DFT results

1. Zr₃GeP (Cmcm, no. 63): r²SCAN unit cell volume (Z = 4) 401.8 Å³, volume per atom 20.09 Å³
2. TiV2Ru (Immm): GGA-PBEsol unit cell volume (Z = 2) 108.9 Å³, volume per atom 13.61 Å³
3. Ti₃W₂Rh (P4/mmm, no. 123): r²SCAN unit cell volume (6 atoms) 92.91 Å³
4. Al₂InP₃ (P6₃22, no. 182): PET-OMAD-S (machine-learned potential) unit cell volume 211.6 Å³, number of atoms in the cell 12
5. Be₇NiAl₈Si₈N₂₄ (P1, no. 1): r²SCAN unit cell volume (48 atoms) 440.2 Å³
6. K₂AgAs (Cmcm, no. 63): r²SCAN unit cell volume (Z = 4) 475.5 Å³, volume per atom 29.72 Å³
7. ZrCd₇Sb₁₆ (C2, no. 5): r²SCAN+rVV10 unit cell volume 1478 Å³, number of atoms in the cell 48
8. Nb₃MoRu₅Co₃ (Pmm2, no. 25): GGA-PBE unit cell volume (Z = 1) 169.1 Å³
9. MgZrPdZn (F-43m): r²SCAN unit cell volume 276.7 Å³, number of atoms in the cell 16
10. CoB₂O₃F₂ (R3, no. 146): r²SCAN+U+rVV10 unit cell volume (hexagonal axes, Z = 3) 247.2 Å³
11. Mg2TiTaWN5 (P63mc): r²SCAN unit cell volume 198.4 Å³, number of formula units Z 2, volume per atom 9.920 Å³
12. MgBe₂Hg₉S₆Te₆ (Cm, no. 8): HSE12+SOC unit cell volume 1326 Å³, number of atoms in the cell 48
13. Hf₂SnO₆ (P-3m1, no. 164): MACE-MPA-0 (machine-learned potential) unit cell volume (Z = 1) 98.77 Å³
14. (NH4)2BeF4 (Pnma): r²SCAN+rVV10 unit cell volume 452.4 Å³, number of atoms in the cell 60
15. InGaN2 (C2/m): GGA-PBE unit cell volume 90.93 Å³, number of formula units Z 2
16. LaAu₂CdGa₂ (P-3m1, no. 164): r²SCAN unit cell volume 126.9 Å³, number of atoms in the cell 6